DFT results

| compound | space group | method | remark | result |
|---|---|---|---|---|
| Zr$_2$HfN | C2, no. 5 | MACE-MPA-0 (machine-learned potential) | - | unit cell volume 287.1 Å³; number of formula units Z 4 |
| Nb$_3$Si$_2$ | P4/mbm, no. 127 | r2SCAN meta-GGA | - | unit cell volume 158.8 Å³; number of atoms in the cell 10 |
| TlRb$_4$Br$_5$ | I4, no. 79 | DFT (PBEsol) | - | unit cell volume 779.7 Å³; number of formula units Z 2; volume per atom 38.99 Å³ |
| Rh$_2$TiZn | Fm$\bar{3}$m, no. 225 | r2SCAN+SOC | - | unit cell volume (16 atoms) 220.9 Å³ |
| PdHfTe2 | P21/c | r2SCAN+rVV10 | - | unit cell volume (Z = 4) 429.8 Å³ |
| KRbNa2ZrTe4 | P2 | DFT (PBEsol) | - | unit cell volume 368.8 Å³; number of atoms in the cell 9 |
| AlGa$_2$InP$_4$ | Amm2, no. 38 | r2SCAN meta-GGA | - | unit cell volume 346.4 Å³; number of formula units Z 2 |
| HgCdSe$_2$ | R3m, no. 160 | DFT (PBE) | - | unit cell volume (hexagonal axes) 363.9 Å³; number of formula units Z 3 |
| Sc2Au | I4/mmm | DFT-LDA | - | unit cell volume 119.2 Å³; number of formula units Z 2 |
| Lu$_4$SrBa$_2$O$_9$ | R3, no. 146 | r2SCAN meta-GGA | - | unit cell volume (hexagonal axes, 48 atoms) 759.4 Å³ |
| ordered GaAs$_{0.8}$Sb$_{0.2}$ | R3m, no. 160 | DFT (PBEsol) | - | unit cell volume (hexagonal axes) 714.4 Å³; number of atoms in the cell 30 |
| YNbNi2Sn2 | R3m | r2SCAN meta-GGA | - | unit cell volume (hexagonal axes) 350.7 Å³; number of formula units Z 3 |
| VHf$_2$N$_3$ | C2/m, no. 12 | PET-OMat-S (machine-learned potential) | - | unit cell volume (Z = 2) 129.9 Å³ |
| Au2Sn3 | R-3c | DFT (PBEsol) | - | unit cell volume (hexagonal axes, 30 atoms) 733.7 Å³ |
| Ag$_2$Rb$_2$SeTe | P$\bar{6}$m2, no. 187 | AM05 | - | unit cell volume 188.1 Å³; number of atoms in the cell 6; volume per atom 31.35 Å³ |
| PdMg$_{15}$Si$_8$O$_{32}$ | R$\bar{3}$m, no. 166 | r2SCAN0 | - | unit cell volume (hexagonal axes) 1561 Å³; number of atoms in the cell 168 |
| Ti3MoIr2 | Cmmm | DFT (PBEsol) | - | unit cell volume 176.0 Å³; number of atoms in the cell 12 |
| spinel zinc gallium oxide | - | r2SCAN+D3(BJ) | - | unit cell volume (Z = 8) 573.3 Å³ |
| Ni$_8$La$_2$SiGe | Immm, no. 71 | r2SCAN meta-GGA | - | unit cell volume 344.1 Å³; number of formula units Z 2 |
| Ga$_3$InPSbAs$_2$ | Pmm2, no. 25 | HSE06 hybrid DFT | - | unit cell volume (8 atoms) 200.1 Å³ |
| Ag2CuVTe4 | #111 | HISS | - | unit cell volume 253.1 Å³; number of formula units Z 1 |
| ZnNi$_9$Co$_2$ | P4/mmm, no. 123 | r2SCAN meta-GGA | - | unit cell volume (12 atoms) 128.9 Å³; volume per atom 10.74 Å³ |
| Mn$_2$OTe | P3m1, no. 156 | MACE-MPA-0 (machine-learned potential) | doubtful: it relaxed to a cell whose proportions differ from the given one's by over 8% | unit cell volume 85.98 Å³; number of formula units Z 1; volume per atom 21.49 Å³ |
| Ni$_2$HfB$_2$ | I4/mmm, no. 139 | DFT (PBEsol) | - | unit cell volume (Z = 2) 99.86 Å³ |